Simulation summary

[r2SCAN] orthorhombic Mo2SrO7 in #67: mass per unit volume = 3.73 g cm⁻³, energy relative to competing phases = 42 meV atom⁻¹, cohesive energy per atom = 5.74 eV atom⁻¹
[r2SCAN] Sc3VC4 in Immm: mass per unit volume = 4.18 g cm⁻³, DOS at the Fermi level = 0.33 per eV per atom
[r2SCAN] monoclinic Dy2OS2 in #14: mass per unit volume = 7.02 g cm⁻³, energy relative to competing phases = 9 meV atom⁻¹
[r2SCAN+U] WMoF6 in R-3: mass per unit volume = 5.75 g cm⁻³, energy relative to competing phases = -18 meV atom⁻¹
[r2SCAN+rVV10] orthorhombic KRbO in #62: mass per unit volume = 3.76 g cm⁻³, energy relative to competing phases = -5 meV atom⁻¹, cohesive energy per atom = 2.71 eV atom⁻¹
[r2SCAN+U] orthorhombic VF2 in #18: mass per unit volume = 4.03 g cm⁻³, energy relative to competing phases = 16 meV atom⁻¹; vs measured: VF2 (tetragonal, P42/mnm): density = 3960 kg/m³
[r2SCAN] BaSi2B2O8 in Pnma: mass per unit volume = 3.75 g cm⁻³, energy relative to competing phases = -14 meV atom⁻¹, cohesive energy per atom = 6.57 eV atom⁻¹
[r2SCAN] orthorhombic Co2TeO6 in #18: mass per unit volume = 6.31 g cm⁻³, energy relative to competing phases = 65 meV atom⁻¹, cohesive energy per atom = 4.32 eV atom⁻¹